Within r2SCAN+rVV10, Tl5GaI6 (C2/m) is found to have a unit cell volume (Z = 2) of 976.6 Å³.
Within r²SCAN, Th2Co2Al (C2/c) is found to have a volume of the unit cell (20 atoms) of 388.8 Å³.
Within CHGNet 0.3.0 (machine-learned potential), FeO (P42/mmc) (remark: not the ground state) is found to have a conventional cell volume (4 atoms) of 50.87 Å³ and a volume per atom of 12.72 Å³.
Within r2SCAN+D3(BJ), WMo3Se4Te4 (Cm) is found to have a cell volume V of 547.3 Å³ and a number of formula units Z of 2.